According to r²SCAN + SOC, Al2S3 (#36) has a spin splitting of the valence band of 0.00 meV and a conduction-band spin splitting of 0.00 meV. According to r²SCAN, Mg7Rh2Sn2 (#71) has a density of states at the Fermi level of 0.32 per eV per atom. At the HSE06 + SOC level, holes in Cd4TeSeS2 (I-42m) shows a S (300 K, doping 1e+18 cm⁻³) of 436 μV K⁻¹, a S (300 K, doping 1e+19 cm⁻³) of 255 μV K⁻¹, a S (300 K, doping 1e+20 cm⁻³) of 131 μV K⁻¹ and a S (300 K, doping 1e+21 cm⁻³) of 50 μV K⁻¹. At the rVV10 level, FeCo3Ni3 (#176) (biaxial ε_∥ = -1.2%, (0001) plane) shows a total magnetic moment per atom of 1.3 μ_B/atom. According to r²SCAN, Cr2N (P-31m) has an avg. on-site spring constant k of Cr of 222 N/m and an avg. on-site spring constant k of N of 236 N/m. At the r²SCAN level, Sr2GaGeN (#11) (T = 600 K) shows a percentage ratio of third-order to harmonic forces under classical thermal sampling of 26, a Γ_4ph as a percentage of Γ_total for heat-carrying phonons of 13 and an off-diagonal contribution to lattice thermal conductivity in percent of 9. According to r²SCAN, Pt7Zn3 (#12) has a CIE L* of 83, a CIE 1976 a* coordinate of 0.00, a CIE 1976 b* coordinate of 1 and a chroma (C*_ab) of 1. According to SCAN, CsCrTe2 (#160) (pressure: 2 GPa) has a total magnetic moment per atom of 0.8 μ_B/atom. According to HSE06, Sc in place of Al or Ga at the interface of Al0.25Ga0.75N on GaN(0001) (2.85×10¹⁴ per cm²) has a segregation energy E_seg from the GaN interior of -0.03 eV, a segregation energy E_seg from the Al0.25Ga0.75N interior of 0.03 eV, an E(dopant in Al0.25Ga0.75N) − E(dopant in GaN) of -0.06 eV and a band offset shift (Al0.25Ga0.75N − GaN) of -0.01 eV. At the HSE06 level, BiSb3Se6 (#11) shows a calculated bandgap of 1.4 eV. At the r²SCAN level, AgAuAl (P-6m2) shows a V/N of 17 Å³/atom. According to r²SCAN, InGaAsP (#160) has a bulk elastic modulus of 70 GPa. At the r²SCAN level, Pd3Al2 (#139) shows a ΔE_f of -0.8 eV atom⁻¹. According to HSE06 with r²SCAN's spin-orbit shift, Mo0.25W0.75Te2 on MoSe2 has a calculated E_g(MoSe2) of 1.795 eV and a calculated E_g(Mo0.25W0.75Te2) of 1.223 eV. At the r²SCAN level, InRu2O6 (#136) shows a ΔE_f of -1.3 eV atom⁻¹. According to r²SCAN, Ta2O5 (C2/m) (-1.2% uniaxial strain along [100]) has a length of lattice vector a of 8.338 Å, a b-axis lattice constant of 6.850 Å, a unit cell dimension c of 5.432 Å, a mass density of 6.077 g/cm^3, a mean nearest-neighbor separation of 1.871 Å and a shortest Ta–neighbor distance in the first coordination shell of 1.846 Å. Measurements on unstrained Ta2O5 (rhombic) find a density of 8.2 g/cm³.